Simulation summary

1. triclinic zinc molybdate, Li-for-Zn substitution (LiZn): r2SCAN, against HSE06's band edges defect's donor level, below the conduction-band bottom 4.05 eV, defect's deepest level, from the nearer band edge 1.04 eV, defect's acceptor level, above the valence-band top 1.04 eV
2. Cu3Au (111) deposited on MgWO4 (010): r2SCAN+rVV10 (remark: this method failed a lab check: a work of adhesion's change between two substrates) work of separation 0.65 J/m², work of adhesion (at most twice the metal's surface energy) 0.65 J/m², contact angle 127 degrees